Computed values

V2CrCo6Al3 (Immm) by r2SCAN -> mean distance from V to its 8 nearest neighbours 2.455 Å